First-principles data

Task: estimate the r2SCAN+rVV10 result for ReBrCl₃ [Pbca, no. 61].
Answer: volume of the conventional unit cell (40 atoms) 1025 Å³

Task: estimate the SevenNet-l3i5+D3(BJ) (machine-learned potential) result for Ca₆Sn₂O [Fm3̄m, no. 225].
Answer: unit cell volume 920.6 Å³ and number of formula units Z 4